crystal & space group & case & theory & remark & result \\
\hline
AgGe$_{2}$As$_{3}$ & No. 9 & for T = 600 K & r2SCAN & metallic, and in good metals electrons carry most of the heat; the lattice part leaves out scattering by electrons, so may be too high & lattice thermal conductivity along the a axis 2.1 W/m·K; κ$_{L}$ along b 1.7 W/m·K; c-axis lattice thermal conductivity 1.9 W/m·K \\
Ba2CaP2 & P21/c & at 600 K & r²SCAN+rVV10 & - & lattice thermal conductivity 0.62 W/m·K; phonon thermal conductivity of the isotopically pure crystal 0.62 W/m·K; polycrystalline lattice thermal conductivity (100 nm grain size) 0.56 W/m·K; thermal diffusivity due to phonons 0.50 mm²/s; volumetric heat capacity at constant volume 1.24 MJ/(m³ K); specific-heat-weighted anharmonic phonon linewidth in percent of frequency 5.8 \\
FeV(PO$_{4}$)$_{2}$F$_{2}$ & No. 2 & for T = 600 K & r²SCAN+U & - & lattice thermal conductivity along the a axis 3.8 W/m·K; κ$_{L}$ along b 3.0 W/m·K; c-axis lattice thermal conductivity 3.7 W/m·K \\
TmPtSb & F-43m & at 600 K & r2SCAN & - & lattice thermal conductivity 3.4 W/m·K; phonon thermal conductivity of the isotopically pure crystal 3.4 W/m·K; polycrystalline lattice thermal conductivity (100 nm grain size) 2.6 W/m·K; thermal diffusivity due to phonons 1.9 mm²/s; volumetric heat capacity at constant volume 1.79 MJ/(m³ K); specific-heat-weighted anharmonic phonon linewidth in percent of frequency 1.7 \\
Al2Te5 & I4/m & at 300 K & r²SCAN+rVV10 & - & lattice thermal conductivity 3.2 W/m·K; phonon thermal conductivity of the isotopically pure crystal 3.3 W/m·K; polycrystalline lattice thermal conductivity (100 nm grain size) 1.9 W/m·K; thermal diffusivity due to phonons 2.6 mm²/s; volumetric heat capacity at constant volume 1.23 MJ/(m³ K); specific-heat-weighted anharmonic phonon linewidth in percent of frequency 1.0 \\
ThTi$_{2}$O$_{6}$ & No. 12 & for T = 300 K & r2SCAN & - & lattice thermal conductivity 3.9 W/m·K; phonon thermal conductivity of the isotopically pure crystal 3.9 W/m·K; polycrystalline lattice thermal conductivity (100 nm grain size) 2.6 W/m·K; thermal diffusivity due to phonons 1.6 mm²/s; volumetric heat capacity at constant volume 2.45 MJ/(m³ K); specific-heat-weighted anharmonic phonon linewidth in percent of frequency 6.5 \\
RbK2Zn2F7 & I4/mmm & at 300 K & r2SCAN & - & lattice thermal conductivity along the a axis 2.4 W/m·K; κ$_{L}$ along b 2.4 W/m·K; c-axis lattice thermal conductivity 1.4 W/m·K \\
Y$_{3}$CuGeSe$_{7}$ & No. 173 & for T = 300 K & r2SCAN & - & lattice thermal conductivity 1.3 W/m·K; phonon thermal conductivity of the isotopically pure crystal 1.4 W/m·K; polycrystalline lattice thermal conductivity (100 nm grain size) 1.0 W/m·K; thermal diffusivity due to phonons 0.79 mm²/s; volumetric heat capacity at constant volume 1.68 MJ/(m³ K); specific-heat-weighted anharmonic phonon linewidth in percent of frequency 2.4 \\
T2-MgAl$_{2}$C$_{2}$ & - & for T = 600 K & r2SCAN & - & lattice thermal conductivity 9.4 W/m·K; phonon thermal conductivity of the isotopically pure crystal 9.5 W/m·K; polycrystalline lattice thermal conductivity (100 nm grain size) 7.5 W/m·K; thermal diffusivity due to phonons 2.9 mm²/s; volumetric heat capacity at constant volume 3.28 MJ/(m³ K); specific-heat-weighted anharmonic phonon linewidth in percent of frequency 3.2 \\
BaBiO$_{2}$I & No. 63 & for T = 600 K & r2SCAN & - & lattice thermal conductivity 1.4 W/m·K; phonon thermal conductivity of the isotopically pure crystal 1.4 W/m·K; polycrystalline lattice thermal conductivity (100 nm grain size) 1.2 W/m·K; thermal diffusivity due to phonons 0.89 mm²/s; volumetric heat capacity at constant volume 1.57 MJ/(m³ K); specific-heat-weighted anharmonic phonon linewidth in percent of frequency 5.3 \\
Na$_{4}$Al$_{3}$Ge$_{3}$O$_{12}$Br & No. 218 & for T = 600 K & r2SCAN & - & lattice thermal conductivity 2.0 W/m·K; phonon thermal conductivity of the isotopically pure crystal 2.0 W/m·K; polycrystalline lattice thermal conductivity (100 nm grain size) 1.5 W/m·K; thermal diffusivity due to phonons 0.88 mm²/s; volumetric heat capacity at constant volume 2.30 MJ/(m³ K); specific-heat-weighted anharmonic phonon linewidth in percent of frequency 5.3 \\
Sr$_{6}$TeSe$_{2}$S$_{3}$ & No. 12 & for T = 600 K & r²SCAN+rVV10 & - & lattice thermal conductivity along the a axis 2.5 W/m·K; κ$_{L}$ along b 2.6 W/m·K; c-axis lattice thermal conductivity 2.3 W/m·K \\
Cu$_{2}$Al$_{2}$TeSe$_{3}$ & No. 5 & for T = 300 K & r2SCAN & - & lattice thermal conductivity along the a axis 6.0 W/m·K; κ$_{L}$ along b 5.4 W/m·K; c-axis lattice thermal conductivity 5.7 W/m·K \\
SmPS & Pnma & at 300 K & r2SCAN & - & lattice thermal conductivity along the a axis 6.5 W/m·K; κ$_{L}$ along b 8.3 W/m·K; c-axis lattice thermal conductivity 3.3 W/m·K \\
CoMnO$_{4}$ & No. 26 & for T = 300 K & r²SCAN+U+rVV10 & - & lattice thermal conductivity along the a axis 180 W/m·K; κ$_{L}$ along b 160 W/m·K; c-axis lattice thermal conductivity 4.7 W/m·K \\
SrTb2O4 & Pnma & at 600 K & r2SCAN & - & lattice thermal conductivity 2.1 W/m·K; phonon thermal conductivity of the isotopically pure crystal 2.1 W/m·K; polycrystalline lattice thermal conductivity (100 nm grain size) 1.8 W/m·K; thermal diffusivity due to phonons 0.79 mm²/s; volumetric heat capacity at constant volume 2.68 MJ/(m³ K); specific-heat-weighted anharmonic phonon linewidth in percent of frequency 6.8 \\